Calculated properties

Cs$_2$Tl$_2$PtO$_6$ in C2/m was studied in r²SCAN, where its nearest neighbours (Pt–O) equals 2.02 Å, its nearest neighbours (Tl–O) equals 2.33 Å and its nearest neighbours (Cs–O) equals 2.97 Å.
Ho$_2$YbSe$_4$ in Pnma was studied in r2SCAN+rVV10, where its nearest neighbours (Ho–Se) equals 2.80 Å and its nearest neighbours (Yb–Se) equals 2.93 Å.
Rb3Na2OsO6 in C2/m was studied in r²SCAN, where its nearest neighbours (Os–O) equals 1.90 Å, its nearest neighbours (Na–O) equals 2.43 Å and its nearest neighbours (Rb–O) equals 2.70 Å.
CeCrBO$_5$ in C2/c was studied in r2SCAN+U, where its nearest neighbours (B–O) equals 1.48 Å, its nearest neighbours (Cr–O) equals 1.85 Å and its nearest neighbours (Ce–O) equals 2.11 Å.
Within r²SCAN, Sr$_2$Pd$_4$Ge$_3$Sb in P$\bar{4}$m2 is found to have a nearest neighbours (Pd–Ge) of 2.52 Å, a nearest neighbours (Pd–Sb) of 2.67 Å and a nearest neighbours (Sr–Pd) of 3.37 Å.
Within r²SCAN, BaIrIn$_4$ in Pmma is found to have a nearest neighbours (Ir–In) of 2.61 Å and a nearest neighbours (Ba–Ir) of 3.40 Å.
Within r²SCAN, MnRh in Pm-3m is found to have a nearest neighbours (Mn–Rh) of 2.63 Å.
Within r²SCAN, Mn$_3$NiPt$_4$ in Cmmm is found to have a nearest neighbours (Mn–Pt) of 2.66 Å and a nearest neighbours (Ni–Pt) of 2.70 Å.
Within r²SCAN, Nb6MnRh in I4/mmm is found to have a nearest neighbours (Nb–Nb) of 2.78 Å, a nearest neighbours (Nb–Mn) of 2.79 Å and a nearest neighbours (Nb–Rh) of 2.79 Å.
Within r²SCAN, LaRuZn$_4$ in Cmmm is found to have a nearest neighbours (Zn–Zn) of 2.47 Å, a nearest neighbours (Ru–Zn) of 2.52 Å and a nearest neighbours (La–Ru) of 2.63 Å.
C$_{11}$H$_{14}$ClN$_3$O in P2$_1$ was studied in r2SCAN+rVV10, where its nearest neighbours (H–N) equals 1.01 Å, its nearest neighbours (C–H) equals 1.08 Å, its nearest neighbours (C–O) equals 1.24 Å, its nearest neighbours (C–N) equals 1.33 Å, its nearest neighbours (C–C) equals 1.38 Å and its nearest neighbours (H–Cl) equals 2.13 Å.
HfNbNiGe$_2$ in C2/m was studied in r²SCAN, where its nearest neighbours (Ni–Ge) equals 2.28 Å, its nearest neighbours (Nb–Ge) equals 2.66 Å and its nearest neighbours (Hf–Ge) equals 2.70 Å.
Mn$_8$N in P4$_2$/mnm was studied in r²SCAN, where its nearest neighbours (Mn–N) equals 1.92 Å and its nearest neighbours (Mn–Mn) equals 2.59 Å.
CaMg2MnH8 in P-3m1 was studied in r²SCAN, where its nearest neighbours (Mn–H) equals 1.61 Å, its nearest neighbours (Mg–H) equals 1.88 Å and its nearest neighbours (Ca–H) equals 2.53 Å.
Within r²SCAN, Hf$_5$Pd$_3$ in P4/mmm is found to have a nearest neighbours (Hf–Pd) of 2.83 Å.
Within r2SCAN+rVV10, CrSAt in Pmmn is found to have a nearest neighbours (Cr–S) of 2.39 Å and a nearest neighbours (Cr–At) of 2.80 Å.